Simulation summary

compound  space group  case  method  remark  result
Sr2Bi2O7  Imma, No. 74  antisite Sr on the Bi sublattice, site 4d at 0.25 0.25 0.75  r2SCAN with HSE06 band edges  further charges may be stable  acceptor ionization energy (0/1−) 1.50 eV; (0/1−) CTL below the CBM 0.17 eV; (1−/3−) CTL above the VBM 1.56 eV; (1−/3−) CTL below the CBM 0.11 eV
Sc3Ni5Cu7Cd3  P3m1, No. 156  -  r2SCAN  -  density ρ 8.09 g/cm^3; E_compound − E_competing phases 4 meV/atom; energy of cohesion 3.93 eV per atom; density of states at the Fermi energy 0.61 per eV per atom